Calculated properties

When Ba2F2GeTe2 (space group No. 115) is calculated with r2SCAN+rVV10, the hole eff. mass (ab plane) is 0.54 mₑ and the hole mass parallel to the c-axis is 6.2 mₑ. When O7Pt2Sc2 (space group No. 227) is calculated with r²SCAN, the net spin moment is 0.00 μB/atom. When AsBiFr4N4 (space group No. 42) is calculated with r²SCAN, the V/N is 36.4 A^3/atom. When TiZr8 (space group No. 139) is calculated with r²SCAN, the dip position in the reflection spectrum is 480 nm and the reflectance at the dip minimum is 52 %. When Ca3Hf4O12Sr (space group No. 6) is calculated with r²SCAN, the Fröhlich α (electrons) is 2.78, the electron polaron binding energy is 206 meV and the mean longitudinal optical phonon energy is 71 meV. We ran MACE-MPA-0 (machine-learned potential) on BaLi2Se2 (space group No. 139) and found that its modulus of rigidity (Hill average) is 22.83 GPa, its modulus of elasticity (Hill average) is 57.58 GPa, its c11 is 92.01 GPa, its c12 is 12.54 GPa, its c13 is 20.47 GPa and its c33 is 71.63 GPa. We ran r²SCAN on Ir2O12S3 (space group No. 148) and found that its V/N is 12.6 A^3/atom. We ran r²SCAN on MnNiRuZn (space group No. 99) and found that its magnitude of the Ni quadrupole coupling constant is 16.0 MHz, its maximum nickel nuclear quadrupole resonance (NQR) frequency is 8.02 MHz, its main component Vzz of the EFG tensor at Ru is -2.39 ×10²¹ V/m², its η of the EFG at Ru is 0.00, its magnitude of the Ru quadrupole coupling constant is 26.6 MHz and its maximum ruthenium nuclear quadrupole resonance (NQR) frequency is 7.98 MHz. When Au2ZnGeSe4 (space group I-4) is calculated with r²SCAN, the V/N is 24.5 A^3/atom. When Ca3Mg2O12V3 (space group No. 142) is calculated with r2SCAN+U, the energy above the convex hull is 0.0 meV/atom and the volumetric mass density is 3.56 g/cc. We ran r2SCAN+U on FeGaF5 (space group C2/m) and found that its theoretical bandgap is 3.10 eV. When Cl6CuK2Rh (space group No. 225) is calculated with r²SCAN, the energy above the convex hull is 19 meV/atom, the cohesive energy Ec is 3.26 eV/atom and the volumetric mass density is 3.36 g/cc.